Computed values

CoVO4 (cobalt vanadium oxide) in Cmcm was studied in r2SCAN+U, where its vibrational Helmholtz free energy at 50 K equals 84 meV per atom, its vibrational Helmholtz free energy at 100 K equals 83 meV per atom, its vibrational Helmholtz free energy at 200 K equals 78 meV per atom, its vibrational Helmholtz free energy at 298 K equals 67 meV per atom, its vibrational Helmholtz free energy at 600 K equals -1 meV per atom and its vibrational Helmholtz free energy at 1000 K equals -144 meV per atom.
P3N3Cl3F3 in Cmc21 was studied in r2SCAN+rVV10, where its vibrational Helmholtz free energy at 50 K equals 82 meV per atom, its vibrational Helmholtz free energy at 100 K equals 79 meV per atom, its vibrational Helmholtz free energy at 200 K equals 65 meV per atom, its vibrational Helmholtz free energy at 298 K equals 45 meV per atom, its vibrational Helmholtz free energy at 600 K equals -49 meV per atom and its vibrational Helmholtz free energy at 1000 K equals -227 meV per atom.
MnGa2Se4 in I-4 was studied in r2SCAN, where its vibrational Helmholtz free energy at 50 K equals 28 meV per atom, its vibrational Helmholtz free energy at 100 K equals 24 meV per atom, its vibrational Helmholtz free energy at 200 K equals 2 meV per atom, its vibrational Helmholtz free energy at 298 K equals -30 meV per atom, its vibrational Helmholtz free energy at 600 K equals -173 meV per atom and its vibrational Helmholtz free energy at 1000 K equals -421 meV per atom.
ordered Sr0.25Ca0.75S in Cmmm was studied in r2SCAN, where its vibrational Helmholtz free energy at 50 K equals 35 meV per atom, its vibrational Helmholtz free energy at 100 K equals 33 meV per atom, its vibrational Helmholtz free energy at 200 K equals 17 meV per atom, its vibrational Helmholtz free energy at 298 K equals -8 meV per atom, its vibrational Helmholtz free energy at 600 K equals -130 meV per atom and its vibrational Helmholtz free energy at 1000 K equals -350 meV per atom.
Sr3Fe2O5Cl2 in I4/mmm was studied in r2SCAN+U, where its vibrational Helmholtz free energy at 50 K equals 48 meV per atom, its vibrational Helmholtz free energy at 100 K equals 45 meV per atom, its vibrational Helmholtz free energy at 200 K equals 32 meV per atom, its vibrational Helmholtz free energy at 298 K equals 9 meV per atom, its vibrational Helmholtz free energy at 600 K equals -100 meV per atom and its vibrational Helmholtz free energy at 1000 K equals -303 meV per atom.
Sr3Al2SnO9 in P-3m1 was studied in r2SCAN, where its vibrational Helmholtz free energy at 50 K equals 58 meV per atom, its vibrational Helmholtz free energy at 100 K equals 57 meV per atom, its vibrational Helmholtz free energy at 200 K equals 47 meV per atom, its vibrational Helmholtz free energy at 298 K equals 28 meV per atom, its vibrational Helmholtz free energy at 600 K equals -66 meV per atom and its vibrational Helmholtz free energy at 1000 K equals -247 meV per atom.
Within r2SCAN+U, Sr2YFeO5 in Cmc21 is found to have a vibrational Helmholtz free energy at 50 K of 54 meV per atom, a vibrational Helmholtz free energy at 100 K of 52 meV per atom, a vibrational Helmholtz free energy at 200 K of 41 meV per atom, a vibrational Helmholtz free energy at 298 K of 21 meV per atom, a vibrational Helmholtz free energy at 600 K of -78 meV per atom and a vibrational Helmholtz free energy at 1000 K of -267 meV per atom.
GaGeAsSe in P3m1 was studied in r2SCAN+rVV10, where its vibrational Helmholtz free energy at 50 K equals 31 meV per atom, its vibrational Helmholtz free energy at 100 K equals 26 meV per atom, its vibrational Helmholtz free energy at 298 K equals -25 meV per atom, its vibrational Helmholtz free energy at 600 K equals -163 meV per atom and its vibrational Helmholtz free energy at 1000 K equals -406 meV per atom.
Within r2SCAN, ordered CaSe0.5S0.5 in R-3m is found to have a vibrational Helmholtz free energy at 50 K of 32 meV per atom, a vibrational Helmholtz free energy at 100 K of 29 meV per atom, a vibrational Helmholtz free energy at 200 K of 13 meV per atom, a vibrational Helmholtz free energy at 298 K of -15 meV per atom, a vibrational Helmholtz free energy at 600 K of -142 meV per atom and a vibrational Helmholtz free energy at 1000 K of -370 meV per atom.
Within r2SCAN, Y6SbO12 in R-3 is found to have a vibrational Helmholtz free energy at 50 K of 59 meV per atom, a vibrational Helmholtz free energy at 100 K of 58 meV per atom, a vibrational Helmholtz free energy at 200 K of 49 meV per atom, a vibrational Helmholtz free energy at 298 K of 31 meV per atom, a vibrational Helmholtz free energy at 600 K of -59 meV per atom and a vibrational Helmholtz free energy at 1000 K of -236 meV per atom.
Mn2AlSi (manganese aluminum silicide) in I4/mmm was studied in r2SCAN, where its vibrational Helmholtz free energy at 50 K equals 46 meV per atom, its vibrational Helmholtz free energy at 100 K equals 44 meV per atom, its vibrational Helmholtz free energy at 200 K equals 33 meV per atom, its vibrational Helmholtz free energy at 298 K equals 13 meV per atom, its vibrational Helmholtz free energy at 600 K equals -89 meV per atom and its vibrational Helmholtz free energy at 1000 K equals -283 meV per atom.
Within r2SCAN, LiScF4 (lithium scandium tetrafluoride) in I4_1/a is found to have a vibrational Helmholtz free energy at 50 K of 60 meV per atom, a vibrational Helmholtz free energy at 100 K of 59 meV per atom, a vibrational Helmholtz free energy at 200 K of 50 meV per atom, a vibrational Helmholtz free energy at 298 K of 34 meV per atom, a vibrational Helmholtz free energy at 600 K of -53 meV per atom and a vibrational Helmholtz free energy at 1000 K of -225 meV per atom.